Simulation summary

DFT (PBEsol) gives Pt4Cu3Al (C2/m) (remark: doubtful: it relaxed to a cell whose proportions differ from the given one's by over 8%) a cell volume V (Z = 2) of 214.6 Å³ and a volume per atom of 13.41 Å³.

DFT (PBE) predicts that GaAlAs₂ (Pmn2₁) has a cell volume V of 189.3 Å³ and a number of formula units Z of 2.

r2SCAN meta-GGA predicts that TlCu3O2 (P2) has a cell volume V (Z = 2) of 193.2 Å³ and a volume per atom of 16.10 Å³.

r2SCAN meta-GGA gives La4SSe5 (Immm) a cell volume V of 630.6 Å³ and a number of formula units Z of 2.

r2SCAN meta-GGA gives TiSiC₂ (P6₃mc) a cell volume V (Z = 2) of 93.55 Å³ and a volume per atom of 11.69 Å³.

r2SCAN meta-GGA gives HfFeIrGa (F4̄3m) a cell volume V of 231.8 Å³ and a number of atoms in the cell of 16.

r2SCAN meta-GGA predicts that A-site-ordered perovskite SrCu₃Ru₄O₁₂ has a cell volume V (40 atoms) of 412.4 Å³ and a volume per atom of 10.31 Å³.

MACE-MPA-0 (machine-learned potential) predicts that PtTe (R3m) has a cell volume V (hexagonal axes) of 421.2 Å³ and a number of formula units Z of 9.

SevenNet-l3i5 (machine-learned potential) predicts that Co₂NiAl (I4/mmm) has a cell volume V of 90.90 Å³ and a number of formula units Z of 2.

r2SCAN meta-GGA predicts that NpAm₄O₁₀ (I4/mmm) has a cell volume V of 390.6 Å³ and a number of atoms in the cell of 30.

PBE0 gives L12 FePt₃ (Pm3̄m) a cell volume V of 59.00 Å³ and a number of formula units Z of 1.

DFT (PBEsol) predicts that YGaPb (P-62m) has a cell volume V (Z = 3) of 215.4 Å³.

MACE-MPA-0 (machine-learned potential) gives CaZn₃In (I4mm) a cell volume V (Z = 2) of 213.9 Å³ and a volume per atom of 21.39 Å³.

HSE06 hybrid DFT predicts that SrPd₂P₄ (I4/mmm) has a cell volume V (14 atoms) of 270.1 Å³.

r2SCAN+rVV10 predicts that HgGaAlTe₄ (I4̄) has a cell volume V of 448.7 Å³ and a number of formula units Z of 2.

GFN1-xTB (tight binding) gives SnPt₃S₆Se₂ (P3m1) (remark: doubtful: it relaxed to a cell whose proportions differ from the given one's by over 8%) a cell volume V of 204.0 Å³ and a number of formula units Z of 1.

r2SCAN+D4 gives orthorhombic perovskite strontium hafnate (Pnma) a cell volume V (20 atoms) of 271.6 Å³.

PET-OMat-S (machine-learned potential) predicts that HfSnS₂Se₂ (C2) has a cell volume V of 395.2 Å³ and a number of formula units Z of 2.

r2SCAN meta-GGA predicts that Hf₄CoP (P6₂22) has a cell volume V of 320.2 Å³ and a number of formula units Z of 3.

DFT (PBEsol) predicts that PdAl (Pnma) has a cell volume V of 120.7 Å³, a number of formula units Z of 4 and a volume per atom of 15.08 Å³.

r2SCAN+U predicts that Na3Li2Cu3Ti4O12 (C2/m) has a cell volume V (48 atoms) of 526.6 Å³ and a volume per atom of 10.97 Å³.

PET-OMat-S (machine-learned potential) predicts that PbSb2O6 (R-3m) has a cell volume V (hexagonal axes, Z = 9) of 1093 Å³.

r2SCAN+rVV10 gives YNi₂CuGa₄ (R3̄m) a cell volume V (hexagonal axes) of 362.6 Å³ and a number of formula units Z of 3.

MACE-MPA-0 (machine-learned potential) gives copper gallium sulfide (R3̄m) a cell volume V (hexagonal axes) of 235.5 Å³ and a number of formula units Z of 3.